First-principles data

| Crystal | Space group | Theory | Remark | Result |
|---|---|---|---|---|
| Mn3S4 | #227 | PBE | not the ground state | cell volume V 1039 Å³; number of atoms in the cell 56 |
| TaNi7 | #12 | EAM (force field) | - | cell volume V 182.5 Å³; number of formula units Z 2; volume per atom 11.40 Å³ |
| CaIrZnH6 | #216 | r²SCAN | - | cell volume V 346.3 Å³; number of atoms in the cell 36 |
| AlGa3P4 | P3m1 | PET-OMat-S (machine-learned potential) | - | cell volume V 167.2 Å³; number of atoms in the cell 8 |
| AgAl2AsSe2 | #119 | HSE06 | - | cell volume V 290.1 Å³; number of atoms in the cell 12 |
| TiVO4 | Cmmm | PBE | - | cell volume V (Z = 2) 124.4 Å³ |
| KTcO3 | #65 | r²SCAN | - | cell volume V 252.2 Å³; number of formula units Z 4; volume per atom 12.61 Å³ |
| In5P4As | #44 | PBE | - | cell volume V 541.0 Å³; number of formula units Z 2 |